First-principles data

formula	space group	case	theory	remark	result
NiAlGe	F-43m	at 16 GPa	LDA	-	lowest optical phonon at the zone centre (negative if imaginary) 255.2 cm⁻¹
Mo2Si3C5	R3m	-1% biaxial strain in the (0001) plane	PBEsol	without LO-TO splitting	highest zone-center phonon frequency 836 cm-1